Calculated properties

Calculations on p-type carriers in monoclinic molybdenum(IV) telluride with r2SCAN+SOC (remark: The undoped crystal's own electrons and holes change the coefficient by 10 μV/K or more up to 10²⁰ per cm³ at 300 K, up to 10²¹ at 600 K and up to 10²¹ at 900 K, and the second set's often at heavier doping and lower temperature too. Those values, of which some even have their sign reversed, hang on the overlap, and on giving electrons and holes the same relaxation time. r2SCAN can close a real gap. HSE06 gives these bands no gap) yield an absolute Seebeck coefficient S(T = 600 K) at doping level N = 1e+18 cm⁻³ of -12 uV/K, an absolute Seebeck coefficient S(T = 600 K) at doping level N = 1e+19 cm⁻³ of -11 uV/K, an absolute Seebeck coefficient S(T = 600 K) at doping level N = 1e+20 cm⁻³ of 3 uV/K and an absolute Seebeck coefficient S(T = 600 K) at doping level N = 1e+21 cm⁻³ of 79 uV/K. With HSE06+SOC, we obtain for n-type conduction in GeSiS$_3$ in P2$_1$/c an absolute Seebeck coefficient S(T = 600 K) at doping level N = 1e+18 cm⁻³ of -520 uV/K, an absolute Seebeck coefficient S(T = 600 K) at doping level N = 1e+19 cm⁻³ of -324 uV/K and an absolute Seebeck coefficient S(T = 600 K) at doping level N = 1e+20 cm⁻³ of -148 uV/K. Calculations on p-type carriers in Ba$_3$Ga$_2$O$_6$ in I4/mmm with HSE06+SOC yield an absolute Seebeck coefficient S(T = 600 K) at doping level N = 1e+18 cm⁻³ of 716 uV/K, an absolute Seebeck coefficient S(T = 600 K) at doping level N = 1e+19 cm⁻³ of 518 uV/K, an absolute Seebeck coefficient S(T = 600 K) at doping level N = 1e+20 cm⁻³ of 324 uV/K and an absolute Seebeck coefficient S(T = 600 K) at doping level N = 1e+21 cm⁻³ of 156 uV/K. With HSE06+SOC, we obtain for n-type conduction in Mg$_3$In$_2$Se$_6$ in R3 an absolute Seebeck coefficient S(T = 600 K) at doping level N = 1e+18 cm⁻³ of -381 uV/K, an absolute Seebeck coefficient S(T = 600 K) at doping level N = 1e+19 cm⁻³ of -193 uV/K and an absolute Seebeck coefficient S(T = 600 K) at doping level N = 1e+20 cm⁻³ of -63 uV/K. With HSE06+SOC, we obtain for p-type carriers in SbSe in Imm2 an absolute Seebeck coefficient S(T = 600 K) at doping level N = 1e+18 cm⁻³ of 28 uV/K, an absolute Seebeck coefficient S(T = 600 K) at doping level N = 1e+19 cm⁻³ of 74 uV/K, an absolute Seebeck coefficient S(T = 600 K) at doping level N = 1e+20 cm⁻³ of 126 uV/K and an absolute Seebeck coefficient S(T = 600 K) at doping level N = 1e+21 cm⁻³ of 64 uV/K. Calculations on n-type conduction in skutterudite ThOs$_4$As$_{12}$ with HSE06+SOC yield an absolute Seebeck coefficient S(T = 600 K) at doping level N = 1e+18 cm⁻³ of -614 uV/K, an absolute Seebeck coefficient S(T = 600 K) at doping level N = 1e+19 cm⁻³ of -524 uV/K, an absolute Seebeck coefficient S(T = 600 K) at doping level N = 1e+20 cm⁻³ of -328 uV/K and an absolute Seebeck coefficient S(T = 600 K) at doping level N = 1e+21 cm⁻³ of -144 uV/K. Calculations on p-type carriers in tin(II) oxide in Pmn2$_1$ with HSE06+SOC yield an absolute Seebeck coefficient S(T = 600 K) at doping level N = 1e+18 cm⁻³ of 628 uV/K, an absolute Seebeck coefficient S(T = 600 K) at doping level N = 1e+19 cm⁻³ of 430 uV/K, an absolute Seebeck coefficient S(T = 600 K) at doping level N = 1e+20 cm⁻³ of 236 uV/K and an absolute Seebeck coefficient S(T = 600 K) at doping level N = 1e+21 cm⁻³ of 82 uV/K. With r2SCAN+SOC, we obtain for p-type carriers in LaAu$_3$Sc$_4$O$_{12}$ in Im$\bar{3}$ an absolute Seebeck coefficient S(T = 600 K) at doping level N = 1e+18 cm⁻³ of 798 uV/K, an absolute Seebeck coefficient S(T = 600 K) at doping level N = 1e+19 cm⁻³ of 600 uV/K, an absolute Seebeck coefficient S(T = 600 K) at doping level N = 1e+20 cm⁻³ of 401 uV/K and an absolute Seebeck coefficient S(T = 600 K) at doping level N = 1e+21 cm⁻³ of 201 uV/K. With HSE06+SOC, we obtain for n-type conduction in Ca$_2$SeS in R$\bar{3}$m an absolute Seebeck coefficient S(T = 600 K) at doping level N = 1e+18 cm⁻³ of -582 uV/K, an absolute Seebeck coefficient S(T = 600 K) at doping level N = 1e+19 cm⁻³ of -385 uV/K, an absolute Seebeck coefficient S(T = 600 K) at doping level N = 1e+20 cm⁻³ of -196 uV/K and an absolute Seebeck coefficient S(T = 600 K) at doping level N = 1e+21 cm⁻³ of -61 uV/K. Calculations on electrons in SrS3 in P-421m with r2SCAN+SOC yield an absolute Seebeck coefficient S(T = 600 K) at doping level N = 1e+18 cm⁻³ of -664 uV/K, an absolute Seebeck coefficient S(T = 600 K) at doping level N = 1e+19 cm⁻³ of -467 uV/K, an absolute Seebeck coefficient S(T = 600 K) at doping level N = 1e+20 cm⁻³ of -280 uV/K and an absolute Seebeck coefficient S(T = 600 K) at doping level N = 1e+21 cm⁻³ of -131 uV/K. With HSE06+SOC, we obtain for p-type carriers in ScSbS$_3$ in P2$_1$/m an absolute Seebeck coefficient S(T = 600 K) at doping level N = 1e+18 cm⁻³ of 528 uV/K, an absolute Seebeck coefficient S(T = 600 K) at doping level N = 1e+19 cm⁻³ of 331 uV/K, an absolute Seebeck coefficient S(T = 600 K) at doping level N = 1e+20 cm⁻³ of 150 uV/K and an absolute Seebeck coefficient S(T = 600 K) at doping level N = 1e+21 cm⁻³ of 37 uV/K. With r2SCAN+SOC, we obtain for n-type conduction in magnesium chromate(VI) in Cmcm an absolute Seebeck coefficient S(T = 600 K) at doping level N = 1e+18 cm⁻³ of -771 uV/K, an absolute Seebeck coefficient S(T = 600 K) at doping level N = 1e+19 cm⁻³ of -573 uV/K, an absolute Seebeck coefficient S(T = 600 K) at doping level N = 1e+20 cm⁻³ of -376 uV/K and an absolute Seebeck coefficient S(T = 600 K) at doping level N = 1e+21 cm⁻³ of -194 uV/K. Calculations on p-type carriers in Ag$_2$GaBO$_4$ in I$\bar{4}$ with r2SCAN+SOC (remark: The undoped crystal's own electrons and holes change the coefficient by 10 μV/K or more up to 10¹⁸ per cm³ at 600 K and up to 10¹⁹ at 900 K, and the second set's often at heavier doping and lower temperature too. Those values, of which some even have their sign reversed, hang on the gap, and on giving electrons and holes the same relaxation time. r2SCAN usually makes a gap too narrow. HSE06 gives these bands a gap of 2.03 eV) yield an absolute Seebeck coefficient S(T = 600 K) at doping level N = 1e+18 cm⁻³ of 795 uV/K, an absolute Seebeck coefficient S(T = 600 K) at doping level N = 1e+19 cm⁻³ of 650 uV/K, an absolute Seebeck coefficient S(T = 600 K) at doping level N = 1e+20 cm⁻³ of 452 uV/K and an absolute Seebeck coefficient S(T = 600 K) at doping level N = 1e+21 cm⁻³ of 254 uV/K. With r2SCAN+SOC, we obtain for n-type conduction in lithium nitridotungstate in P4$_2$/nmc an absolute Seebeck coefficient S(T = 600 K) at doping level N = 1e+18 cm⁻³ of -742 uV/K, an absolute Seebeck coefficient S(T = 600 K) at doping level N = 1e+19 cm⁻³ of -544 uV/K, an absolute Seebeck coefficient S(T = 600 K) at doping level N = 1e+20 cm⁻³ of -348 uV/K and an absolute Seebeck coefficient S(T = 600 K) at doping level N = 1e+21 cm⁻³ of -169 uV/K. Calculations on n-type conduction in gallaborane in C2/c with HSE06+SOC yield an absolute Seebeck coefficient S(T = 600 K) at doping level N = 1e+18 cm⁻³ of -631 uV/K, an absolute Seebeck coefficient S(T = 600 K) at doping level N = 1e+19 cm⁻³ of -434 uV/K, an absolute Seebeck coefficient S(T = 600 K) at doping level N = 1e+20 cm⁻³ of -250 uV/K and an absolute Seebeck coefficient S(T = 600 K) at doping level N = 1e+21 cm⁻³ of -99 uV/K. With HSE06+SOC, we obtain for electrons in Ga2SbS4 in P4/nnc an absolute Seebeck coefficient S(T = 600 K) at doping level N = 1e+18 cm⁻³ of -707 uV/K, an absolute Seebeck coefficient S(T = 600 K) at doping level N = 1e+19 cm⁻³ of -509 uV/K, an absolute Seebeck coefficient S(T = 600 K) at doping level N = 1e+20 cm⁻³ of -310 uV/K and an absolute Seebeck coefficient S(T = 600 K) at doping level N = 1e+21 cm⁻³ of -110 uV/K. Calculations on p-type carriers in Zr$_3$Pd$_4$Bi$_4$ in I$\bar{4}$2m with r2SCAN+SOC (remark: The undoped crystal's own electrons and holes change the coefficient by 10 μV/K or more up to 10¹⁹ per cm³ at 600 K and up to 10²⁰ at 900 K, and the second set's often at heavier doping and lower temperature too. Those values, of which some even have their sign reversed, hang on the gap, and on giving electrons and holes the same relaxation time. HSE06 gives these bands a gap of 0.54 eV) yield an absolute Seebeck coefficient S(T = 600 K) at doping level N = 1e+18 cm⁻³ of 140 uV/K, an absolute Seebeck coefficient S(T = 600 K) at doping level N = 1e+19 cm⁻³ of 438 uV/K, an absolute Seebeck coefficient S(T = 600 K) at doping level N = 1e+20 cm⁻³ of 266 uV/K and an absolute Seebeck coefficient S(T = 600 K) at doping level N = 1e+21 cm⁻³ of 107 uV/K. With HSE06+SOC, we obtain for n-type conduction in antimonic oxide in C2/c an absolute Seebeck coefficient S(T = 600 K) at doping level N = 1e+18 cm⁻³ of -414 uV/K, an absolute Seebeck coefficient S(T = 600 K) at doping level N = 1e+19 cm⁻³ of -223 uV/K and an absolute Seebeck coefficient S(T = 600 K) at doping level N = 1e+20 cm⁻³ of -76 uV/K. Calculations on p-type carriers in calcium pyroniobate in Cmc2$_1$ with r2SCAN+SOC yield an absolute Seebeck coefficient S(T = 600 K) at doping level N = 1e+18 cm⁻³ of 747 uV/K, an absolute Seebeck coefficient S(T = 600 K) at doping level N = 1e+19 cm⁻³ of 549 uV/K, an absolute Seebeck coefficient S(T = 600 K) at doping level N = 1e+20 cm⁻³ of 351 uV/K and an absolute Seebeck coefficient S(T = 600 K) at doping level N = 1e+21 cm⁻³ of 158 uV/K. With r2SCAN+SOC, we obtain for p-type carriers in TmAgSn in P6$_3$mc (remark: The undoped crystal's own electrons and holes change the coefficient by 10 μV/K or more up to 10²⁰ per cm³ at 300 K, up to 10²¹ at 600 K and up to 10²¹ at 900 K, and the second set's often at heavier doping and lower temperature too. Those values, of which some even have their sign reversed, hang on the overlap, and on giving electrons and holes the same relaxation time. r2SCAN can close a real gap. In the DFT code and without spin-orbit coupling, HSE06 gives these bands no gap) an absolute Seebeck coefficient S(T = 600 K) at doping level N = 1e+18 cm⁻³ of -25 uV/K, an absolute Seebeck coefficient S(T = 600 K) at doping level N = 1e+19 cm⁻³ of -25 uV/K, an absolute Seebeck coefficient S(T = 600 K) at doping level N = 1e+20 cm⁻³ of -25 uV/K and an absolute Seebeck coefficient S(T = 600 K) at doping level N = 1e+21 cm⁻³ of 8 uV/K. Calculations on p-type carriers in Rb$_2$C$_6$O$_4$Br$_2$·2H$_2$O in P2$_1$/c with r2SCAN+SOC (remark: The undoped crystal's own electrons and holes change the coefficient by 10 μV/K or more up to 10¹⁸ per cm³ at 900 K, and the second set's often at heavier doping and lower temperature too. Those values hang on the gap, and on giving electrons and holes the same relaxation time. r2SCAN usually makes a gap too narrow. HSE06 gives these bands a gap of 2.29 eV) yield an absolute Seebeck coefficient S(T = 600 K) at doping level N = 1e+18 cm⁻³ of 766 uV/K, an absolute Seebeck coefficient S(T = 600 K) at doping level N = 1e+19 cm⁻³ of 568 uV/K, an absolute Seebeck coefficient S(T = 600 K) at doping level N = 1e+20 cm⁻³ of 369 uV/K and an absolute Seebeck coefficient S(T = 600 K) at doping level N = 1e+21 cm⁻³ of 162 uV/K. With HSE06+SOC, we obtain for p-type carriers in CaAl2Si2-type BaMg$_2$As$_2$ an absolute Seebeck coefficient S(T = 600 K) at doping level N = 1e+18 cm⁻³ of 592 uV/K, an absolute Seebeck coefficient S(T = 600 K) at doping level N = 1e+19 cm⁻³ of 395 uV/K, an absolute Seebeck coefficient S(T = 600 K) at doping level N = 1e+20 cm⁻³ of 212 uV/K and an absolute Seebeck coefficient S(T = 600 K) at doping level N = 1e+21 cm⁻³ of 89 uV/K. With HSE06+SOC, we obtain for n-type conduction in Zr$_2$Pd$_2$AlSb in I$\bar{4}$2d an absolute Seebeck coefficient S(T = 600 K) at doping level N = 1e+18 cm⁻³ of -618 uV/K, an absolute Seebeck coefficient S(T = 600 K) at doping level N = 1e+19 cm⁻³ of -428 uV/K, an absolute Seebeck coefficient S(T = 600 K) at doping level N = 1e+20 cm⁻³ of -238 uV/K and an absolute Seebeck coefficient S(T = 600 K) at doping level N = 1e+21 cm⁻³ of -81 uV/K. With r2SCAN+SOC, we obtain for electrons in Li3SmBi2 in P-3m1 (remark: The undoped crystal's own electrons and holes change the coefficient by 10 μV/K or more up to 10²¹ per cm³ at 300 K, up to 10²¹ at 600 K and up to 10²¹ at 900 K, and the second set's often at heavier doping and lower temperature too. Those values hang on the overlap, and on giving electrons and holes the same relaxation time. r2SCAN can close a real gap. In the DFT code and without spin-orbit coupling, HSE06 gives these bands no gap) an absolute Seebeck coefficient S(T = 600 K) at doping level N = 1e+18 cm⁻³ of -22 uV/K, an absolute Seebeck coefficient S(T = 600 K) at doping level N = 1e+19 cm⁻³ of -23 uV/K, an absolute Seebeck coefficient S(T = 600 K) at doping level N = 1e+20 cm⁻³ of -31 uV/K and an absolute Seebeck coefficient S(T = 600 K) at doping level N = 1e+21 cm⁻³ of -59 uV/K.